DFT results

Y₂MoO₅ in No. 62 by HSE06 hybrid DFT -> conventional cell volume (Z = 4) 358.7 Å³
Mn3N2 in I4/mmm by MACE-MPA-0 (machine-learned potential) -> conventional cell volume (10 atoms) 94.47 Å³, volume per atom 9.447 Å³
GeSi5 in C2/m by Tersoff (force field) -> conventional cell volume 490.4 Å³, number of atoms in the cell 24, volume per atom 20.43 Å³
GaAl4P5 in R3m by DFT (PBEsol) -> conventional cell volume (hexagonal axes) 611.9 Å³, number of formula units Z 3
Ag₅Zn in No. 123 by r2SCAN meta-GGA -> conventional cell volume 100.2 Å³, number of atoms in the cell 6
SbS₆IF₆ in No. 13 by r2SCAN+rVV10 -> conventional cell volume (Z = 2) 576.2 Å³
Ge4S6SeTe in R3m by PET-OMat-S (machine-learned potential) -> conventional cell volume (hexagonal axes) 778.2 Å³, number of formula units Z 3
potassium oxopentachloromolybdate(V) in No. 62 by r2SCAN+rVV10 -> conventional cell volume (36 atoms) 872.6 Å³, volume per atom 24.24 Å³
RbAg₃SeBr₂ in No. 67 by r2SCAN meta-GGA -> conventional cell volume (28 atoms) 812.6 Å³, volume per atom 29.02 Å³
BaSi₄O₉ in No. 188 by r2SCAN meta-GGA -> conventional cell volume 344.1 Å³, number of atoms in the cell 28
KBeSb in No. 194 by rVV10 -> conventional cell volume (Z = 2) 165.6 Å³, volume per atom 27.59 Å³
Nb₆Pd₃Au in No. 38 by PET-OMat-S (machine-learned potential) -> conventional cell volume (Z = 2) 346.9 Å³
Zn₇HfPO₄N₅ in No. 9 by r2SCAN meta-GGA -> conventional cell volume 846.7 Å³, number of formula units Z 4, volume per atom 11.76 Å³
Lu₂O₂IBr in No. 10 by HSEsol -> conventional cell volume 257.5 Å³, number of atoms in the cell 12
SrAlGa4 in P6/mmm by PET-OMAD-S (machine-learned potential) -> conventional cell volume (6 atoms) 120.8 Å³
RbNaPb2I6 in P4/mmm by DFT-LDA -> conventional cell volume 464.2 Å³, number of formula units Z 1, volume per atom 46.42 Å³
Pb6SeTe5 in P2/m by DFT (PBEsol) -> conventional cell volume 390.7 Å³, number of atoms in the cell 12
In₄AlSb₅ in No. 160 by HISS -> conventional cell volume (hexagonal axes, 30 atoms) 997.3 Å³
Fe₂CoPt₂Ir₃ in No. 25 by DFT (PBEsol) -> conventional cell volume (8 atoms) 106.0 Å³
InGeTe3 in P-31m by r2SCAN+D3(BJ)-ATM -> conventional cell volume 322.2 Å³, number of atoms in the cell 10
Na₃GeTe₃ in No. 15 by r2SCAN+rVV10 -> conventional cell volume 1744 Å³, number of atoms in the cell 56, volume per atom 31.15 Å³
Mg₅SeTe₄ in No. 119 by PBEsol+SOC -> conventional cell volume (20 atoms) 636.2 Å³, volume per atom 31.81 Å³
Ti₂Pb in No. 63 by r2SCAN meta-GGA -> conventional cell volume 228.7 Å³, number of formula units Z 4
Ge4Si in C2/m by GFN1-xTB (tight binding) -> conventional cell volume (20 atoms) 477.2 Å³